Simulation summary

Ga8As7P [F-43m], interstitial P; the study of a defect in DD-RSH-CAM (with r2SCAN's lattice and size correction); defect's donor level by DD-RSH-CAM, below the conduction-band bottom 1.27 eV; defect's acceptor level by DD-RSH-CAM, above the valence-band top 0.81 eV; defect's deepest level by DD-RSH-CAM, from the nearer band edge 0.81 eV
Th3P4 [I-43d]; r2SCAN + SOC (remark: The undoped crystal's own electrons and holes change the coefficient by 10 μV/K or more up to 10¹⁹ per cm³ at 600 K and up to 10²⁰ at 900 K, and the second set's often at heavier doping and lower temperature too. Those values, of which some even have their sign reversed, hang on the gap, and on giving electrons and holes the same relaxation time. r2SCAN usually makes a gap too narrow. HSE06 gives these bands a gap of 0.55 eV); undoped conductivity over relaxation time (300 K) 0.00091 ×10¹⁸ per Ω m s; undoped conductivity over relaxation time (600 K) 0.16 ×10¹⁸ per Ω m s; undoped conductivity over relaxation time (900 K) 1.1 ×10¹⁸ per Ω m s
IrCo2Mn [No. 129]; r2SCAN; density 12.24 g/cm³; energy above competing phases 115 meV/atom; cohesive energy 5.07 eV/atom; states at Fermi level 0.73 per eV per atom
Nb3Mo3AlSn [R3]; r2SCAN; density 8.75 g/cm³; energy above competing phases 32 meV/atom; cohesive energy 5.59 eV/atom; states at Fermi level 0.50 per eV per atom
Sn2ZrBr8 [No. 12]; r2SCAN+rVV10; electrons per atom (filled shells, Zr 4d) 2.5; electrons per atom (filled shells, Sn 5s) 1.9; band centre from the valence band top (filled shells, Sn 5s) -4.71 eV; electrons per atom (filled shells, Sn 5p) 1.4; electrons per atom (filled shells, Br 4p) 5.3; band centre from the valence band top (filled shells, Br 4p) -1.88 eV
Ta7W [Im-3m]; r2SCAN+rVV10; density 17.18 g/cm³; energy above competing phases 19 meV/atom; cohesive energy 8.36 eV/atom; states at Fermi level 1.10 per eV per atom
GeSi7O16 [No. 152], valence-band holes; HSE06 + SOC (remark: The holes are so heavy that they may hop rather than move in bands, which the calculation assumes); Seebeck coefficient at 600 K (doping 1e+18 per cm³) 841 μV/K; Seebeck coefficient at 600 K (doping 1e+19 per cm³) 642 μV/K; Seebeck coefficient at 600 K (doping 1e+20 per cm³) 444 μV/K; Seebeck coefficient at 600 K (doping 1e+21 per cm³) 251 μV/K
cubic Sm2O3, spin polarisation off; HSE06; density 7.11 g/cm³; vs experiment: Sm2O3 (cubic, Ia-3): density = 7.255 g/cm³